We ran r2SCAN meta-GGA on AuRh$_5$Zr$_6$ (Immm) and found that its Zr 4d projected DOS at the Fermi level (states/eV per Zr atom) is 1.01, its Rh 4d projected DOS at the Fermi level (states/eV per Rh atom) is 0.64 and its Au 5d projected DOS at the Fermi level (states/eV per Au atom) is 0.13. When K2UBr6 (Fm-3m) is calculated with HSE06 hybrid DFT (remark: doubtful), the calculated energy band gap is 0.00 eV. We ran r2SCAN with HSE06 band edges on the As vacancy in As$_3$Be$_2$PSi$_2$ (C2) (Wyckoff site 4c, atomic coordinates 0.25, 0.26, 0.77) and found that its full width at half maximum of the emission band at 300 K for electron capture at charge +1 is 0.27 eV. We ran r2SCAN meta-GGA on As$_2$HfSc$_2$ (P4/mbm) and found that its Sc 3d PDOS per atom integrated over occupied states is 1.9, its occupied Sc 3d band centre relative to E$_F$ is -2.27 eV, its Hf 5d PDOS per atom integrated over occupied states is 3.1, its occupied Hf 5d band centre relative to E$_F$ is -2.17 eV, its As 4s PDOS per atom integrated over occupied states is 1.5 and its occupied As 4s band centre relative to E$_F$ is -11.77 eV. When CaCl$_6$K$_2$Tl (P2$_1$/c) is calculated with r2SCAN+rVV10, the formation enthalpy is -2.04 eV per atom. When electrons as charge carriers in F$_4$HKOTe (P2$_1$) is calculated with HSE06 with spin–orbit coupling, the (S²σ/τ)_max at T = 300 K is 6.5 ×10¹⁰ W/(m K² s), the (S²σ/τ)_max at T = 600 K is 15 ×10¹⁰ W/(m K² s) and the (S²σ/τ)_max at T = 900 K is 19 ×10¹⁰ W/(m K² s). We ran HSE06 hybrid DFT on K$_2$O$_2$Zn (Ibam) and found that its calculated minimum vertical gap between the valence and conduction bands is 3.71 eV. We ran r2SCAN meta-GGA on AsNiRh (P4/nmm) and found that its ρλ product along the least favorable axis is 38.0 ×10⁻¹⁶ Ω m². When Br$_2$Cr$_2$SSe (Pmm2) is calculated with r2SCAN+rVV10, the hull distance is 18 meV per atom, the E$_{coh}$ per atom is 3.70 eV per atom and the mass density is 4.53 g/cm3. When Be$_2$N$_3$P (Cmc2$_1$) is calculated with r2SCAN meta-GGA, the rms displacement of N along the a axis at 298 K is 0.054 Å, the b-axis RMS displacement of N at 298 K is 0.053 Å and the N c-axis RMS displacement at 298 K is 0.053 Å. We ran r2SCAN+U on mullite-type BiMn$_2$O$_5$ and found that its ΔE to next VB (same spin) is 0.09 eV. We ran r2SCAN+rVV10 with HSE06 band edges on Mo0.5W0.5S2 on WS2 (remark: this method failed a lab check: barrier for holes) and found that its valence band offset ΔE$_v$ (positive if lower in the top layer) is 0.228 eV. When MgPt (Pm$\bar{3}$m) is calculated with r2SCAN meta-GGA, the D(E$_F$) is 0.45 per eV per atom. We ran r2SCAN+rVV10 on BFS (P2$_1$/m) and found that its volume per atom is 14.9 Å³ per atom. When AtLa$_3$O$_7$ (Cmcm) is calculated with r2SCAN meta-GGA, the hull distance is 0.0 meV per atom, the mass density is 6.83 g/cm3 and the formation energy per atom including spin-orbit coupling is -2.679 eV per atom. We ran r2SCAN meta-GGA on the (011) surface of La3Ru8B6 (Fmmm) and found that its γ$_{surf}$ is 1.91 J m-2.